First-principles data

Calculations on Zr$_3$Zn$_5$ (Cmcm) with r2SCAN yield an electrons per atom (filled shells, Zr 4d) of 3.6, a band centre from the Fermi level (filled shells, Zr 4d) of -1.52 eV, an electrons per atom (filled shells, Zn 3d) of 9.9 and a band centre from the Fermi level (filled shells, Zn 3d) of -7.23 eV.

Calculations on PdGeSe (Pca2$_1$) with r2SCAN yield an electrons per atom (filled shells, Pd 4d) of 9.0, a band centre from the Fermi level (filled shells, Pd 4d) of -3.61 eV, an electrons per atom (filled shells, Ge 4s) of 1.5, a band centre from the Fermi level (filled shells, Ge 4s) of -8.20 eV, an electrons per atom (filled shells, Ge 4p) of 2.4 and a band centre from the Fermi level (filled shells, Ge 4p) of -3.25 eV.